Computed values

monoclinic AgZnInSe3 (Cm, No. 8) was studied in HSE06+SOC, where its ratio of electrical conductivity to relaxation time along the highest-conductivity axis at 600 K without doping equals 0.00084 ×10¹⁸ per Ω m s, its ratio of electrical conductivity to relaxation time along the highest-conductivity axis at 900 K without doping equals 0.029 ×10¹⁸ per Ω m s, its second-largest principal value of intrinsic σ/τ at 600 K equals 0.00058 ×10¹⁸ per Ω m s, its second-largest principal value of intrinsic σ/τ at 900 K equals 0.020 ×10¹⁸ per Ω m s, its σ3/τ (undoped, 600 K) equals 0.00052 ×10¹⁸ per Ω m s and its σ3/τ (undoped, 900 K) equals 0.018 ×10¹⁸ per Ω m s.
åkermanite-type Sr2CoSi2O7 was studied in r2SCAN+U, where its mass density equals 4.01 g/cm^3 and its energy relative to competing phases equals -17 meV per atom.
Y3Cu2 (Cmmm) was studied in r2SCAN, where its reflectance at 450 nm equals 44 %, its reflectance at 550 nm equals 50 %, its reflectance at 633 nm equals 55 % and its reflectance at 650 nm equals 55 %.
Within r2SCAN, monoclinic Cu2Mg2Hg3CdGa2Te10(010) (C2, No. 5) is found to have a γ_surf of 0.16 J m-2.
rhombohedral Zr2IrCo3 (R-3m, No. 166) was studied in PBEsol+DMFT, where its max. long-lived d moment (PM state) equals 0.275 μB and its maximum short-time (τ = 0) d-shell moment equals 1.497 μB.
Within r2SCAN+rVV10, monoclinic AgBi24Sb7Se48 (Cm, No. 8) is found to have a mean atomic volume of 29.2 Å^3/atom.
The 1s core orbital of oxygen in rhombohedral BaNi4O8 (R-3m, No. 166) was studied in r2SCAN+U, where its core-electron binding energy (CEBE) measured from the VB top equals 528.90 eV.
Within r2SCAN+U, SrNi2(PO4)2 (P-1) (at 600 K) is found to have a third- to second-order force ratio F3/F2 in percent at classical thermal displacements of 19, a percentage contribution of four-phonon processes to the scattering of heat-carrying phonons of 21 and a percentage of κ_lat carried by phonon coherences of 39.
MgGeSe2 (P-3m1) was studied in r2SCAN, where its ΔHf equals -0.73 eV per atom.
Within r2SCAN+rVV10, orthorhombic CrSCl (Pmmn, No. 59) is found to have an in-plane hole mass of 0.70 m_0, a DOS effective mass m*_DOS (holes) of 0.78 m_0, a VB effective density of states at 300 K of 1.7e+19 per cm³, a separation of the two highest valence bands in the VBM spin channel of 0.28 eV and an energy separation between the spin-up and spin-down valence-band maxima of 0.37 eV.
tetragonal AlSb (P4_2/mnm, No. 136) was studied in r2SCAN+rVV10, where its energy above hull (E_hull) equals 84 meV per atom, its crystal binding energy relative to isolated atoms equals 3.42 eV per atom, its mass density equals 4.03 g/cm^3 and its formation enthalpy with spin-orbit coupling equals -0.152 eV per atom. When AlSb (F-43m) is measured, the density is 4.26 g/cm³ (300 K) and the formation enthalpy is -12.034 kcal/mol (298 K). When AlSb (ZnS type, F-43m) is measured, the cohesive energy is 160 kcal/mol (atomization enthalpy at 298 K, thermochemical cycle).
Within HSE06, Be5Se3F10 (R-3) is found to have a calculated bandgap of 3.59 eV.
tetragonal MgPd2Ga4 (P4_2/mnm, No. 136) was studied in r2SCAN, where its Pd 4d partial density of states at the Fermi level per eV per Pd atom equals 0.16, its Ga 4s partial density of states at the Fermi level per eV per Ga atom equals 0.12 and its Ga 4p partial density of states at the Fermi level per eV per Ga atom equals 0.28.
Substitutional Ga on the Al site in α-Al2O3 was studied in PBE0, where its metastable E(0/-) - E_VBM equals 8.19 eV.
Within r2SCAN+rVV10, SrAu2SnS4 (I222) is found to have an electron effective mass along [100] of 0.33 m_0, a me* along b of 0.40 m_0 and an electron effective mass me* along the c direction of 0.60 m_0.
Within r2SCAN+rVV10, amorphous As26Se46Te28 (remark: a learned potential made the glass) is found to have a harmonic specific heat at 100 K of 0.205 kJ/(kg K), a harmonic specific heat at 150 K of 0.236 kJ/(kg K), a harmonic specific heat at 200 K of 0.250 kJ/(kg K), a harmonic specific heat at 250 K of 0.257 kJ/(kg K), a harmonic specific heat at 300 K of 0.262 kJ/(kg K) and a harmonic specific heat at 400 K of 0.266 kJ/(kg K).
Within r2SCAN, monoclinic RuAl2Si (P2_1/c, No. 14) is found to have a total magnetic moment per atom of 0.00 μB per atom.
triclinic C5H13KN2O9P2 (P-1, No. 2) was studied in HSE06, where its calculated bandgap equals 5.47 eV.
Within r2SCAN with HSE06 band edges, Zn vacancy in LaYZn2As2O2 (P4mm) (in the growth that favours it most) (remark: further charges may be stable) is found to have a midgap formation energy of 0.10 eV.
Within r2SCAN, rhombohedral AgPbP (R3m, No. 160) is found to have a me* of 0.08 m_0.
monoclinic LaYTiO5 (P2_1/c, No. 14) was studied in r2SCAN, where its mean atomic volume equals 12.1 Å^3/atom.
The F-vacancy pair (F(i)–V(Si)) in zinc-blende SiGe (F-43m, No. 216) (an ordered alloy) was studied in HSE06 (remark: v_Si–F_i(+1) can rearrange into a lower defect; shallow levels aren't counted), where its most positive stable net charge equals 1 e.
Within r2SCAN, cubic BaSrFe2N6 (Fm-3m, No. 225) (remark: doubtful) is found to have a mean atomic volume of 12.3 Å^3/atom.
Na6AmO6 (R-3) was studied in r2SCAN, where its size of the O NMR quadrupolar coupling CQ equals 3.42 MHz and its max. NQR freq. (O) equals 0.974 MHz.
Within r2SCAN+rVV10, orthorhombic FrCe2CuSe4 (Cmcm, No. 63) is found to have a Se 4p-band center vs. VBM (occupied states) of -2.96 eV.
Within r2SCAN, hexagonal FeCoSi (P-62m, No. 189) is found to have a Fe 3d partial density of states at the Fermi level per eV per Fe atom of 0.49, a Co 3d partial density of states at the Fermi level per eV per Co atom of 0.37 and a Si 3p partial density of states at the Fermi level per eV per Si atom of 0.11.
orthorhombic W3Fe (Cmmm, No. 65) was studied in r2SCAN, where its lowest optical-branch frequency at the BZ center (negative for an imaginary mode) equals 88.42 cm-1.
Within r2SCAN+rVV10 with HSE06 band edges, a bilayer with WTeS on top of WTeSe is found to have a conduction band offset Ec(WTeS) − Ec(WTeSe) of -0.445 eV.
Within r2SCAN, tetragonal Ti2AuZn2 (P4/mbm, No. 127) is found to have a ρλ along the worst axis of 43.8 ×10⁻¹⁶ Ω m².
Within PET-OMat-S (machine-learned potential), substitutional In on the Ir site in trigonal Zr3IrRhAuZn3 (P3, No. 143) (1 in 6) is found to have a substitution energy E_sub of 1.66 eV.
monoclinic C5FeO5 (C2/c, No. 15) (-1% biaxial strain in the (001) plane) was studied in rVV10 (remark: doubtful), where its directionally averaged hole effective mass (harmonic mean) equals 5.723 m_0.
trigonal Al15BN16 (P3m1, No. 156) was studied in r2SCAN, where its mass density equals 3.28 g/cm^3 and its crystal binding energy relative to isolated atoms equals 5.82 eV per atom.